Calculations on Hg₂Cd₄S₃Te₃ (Cm) with HISS yield a calculated band gap of 0.94 eV.
With r2SCAN, we obtain for AlCu₃Te₄ (P4̄3m) a calculated band gap of 0.00 eV.
Calculations on CaPb2TeO6 (R3) with HSE06 yield a calculated band gap of 3.90 eV.
Calculations on 2H-VS₂ with HSE06 yield a calculated band gap of 0.58 eV.
With r2SCAN, we obtain for Cs₂Sb₃O₁₃P₃ (P1̄) a calculated band gap of 4.31 eV.
Calculations on Al₃GaAsPSb₂ (Cm) with HSE06 yield a calculated band gap of 1.08 eV.
With HSE06, we obtain for Ba4CaF10 (I4/m) a calculated band gap of 8.71 eV.
With HSE06, we obtain for Li2PbCeBr8 (P-1) a calculated band gap of 1.81 eV.